First-principles data

Formula & Symmetry & System & Functional & Remark & Result \\
\hline
Ge/Si$_{0.1875}$Ge$_{0.8125}$ heterojunction on Ge(001) & - & - & HSE06 with spin–orbit coupling & - & electron barrier from the first layer into the second -0.009 eV; hole barrier from the first layer into the second 0.117 eV; calculated first layer's gap 0.716 eV; calculated second layer's gap 0.824 eV \\
cubic LaAlO3 & Pm-3m & La migration by the vacancy mechanism, charge: 3, path: the easiest & r²SCAN on a learned potential's paths & - & migration barrier 4.93 eV \\
ordered BeCd$_{0.5}$Zn$_{0.5}$Se$_2$ & Amm2 & - & r²SCAN & - & density 5.005 g/cm³; mean distance to the nearest neighbour 2.333 Å; lattice constant a 3.864 Å; lattice constant b 7.760 Å; lattice constant c 11.32 Å; mean distance from the Be site to its 4 nearest neighbours 2.284 Å \\
Mg2GeO4 & Fd-3m & interstitial Ga & a hydrogen-like model (on r²SCAN's band mass) & a hydrogen-like estimate & defect's donor level, below the conduction-band bottom 0.07 eV \\
SrAuAl2Ge & I4mm & on the lattice of SrAuIn2Ge & r²SCAN & - & mean distance to the nearest neighbour 2.829 Å; mean distance from the Al site to its 8 nearest neighbours 2.972 Å \\
F$_6$FeY & C2/m & - & r²SCAN+U+rVV10 & - & electron mass (along a) 42 m_e \\
ZnMnGa4S8 & P-4 & - & r²SCAN & - & hole mass (in the ab plane) 4.5 m_e; hole mass (along c) 4.6 m_e \\
CdH$_6$IrNa & F$\bar{4}$3m & - & r²SCAN & - & bulk modulus 60 GPa \\
amorphous silicon yttrium oxynitride (Y/(Si+Y) = 0.23, N/(N+O) = 0.17) & - & - & r²SCAN+rVV10 & a learned potential made the glass & mean Born charge (N) -2.15 e; mean Born charge (O) -1.86 e; mean Born charge (Si) 3.23 e; mean Born charge (Y) 3.62 e \\
Au$_6$In$_2$Si & R$\bar{3}$m & - & r²SCAN & - & states at the Fermi level per eV per atom of its element (Au 5d) 0.087; states at the Fermi level per eV per atom of its element (In 5s) 0.13; states at the Fermi level per eV per atom of its element (In 5p) 0.41; states at the Fermi level per eV per atom of its element (Si 3p) 0.31 \\
LaPSe$_4$ & P2$_1$/m & - & r²SCAN+rVV10 & - & gap slope with pressure -173 meV/GPa; calculated gap slope with log volume 3.26 eV; calculated least direct gap slope with log volume 3.09 eV; hydrostatic bulk modulus 18.8 GPa \\
Zr2CoNi & P-1 & - & r²SCAN & - & electrons per atom (filled shells, Zr 4d) 3.1; band centre from the Fermi level (filled shells, Zr 4d) -2.17 eV; electrons per atom (filled shells, Co 3d) 7.9; band centre from the Fermi level (filled shells, Co 3d) -1.65 eV; electrons per atom (filled shells, Ni 3d) 8.8; band centre from the Fermi level (filled shells, Ni 3d) -2.28 eV \\